Simulation summary

[r²SCAN] Cu1 Ga1 Mn1 S3 [#1], spins parallel: V/N = 19.8 Å³ per atom
[GGA-PBEsol] Zr2CuAl [I4/mmm]: E_f = -0.27 eV/atom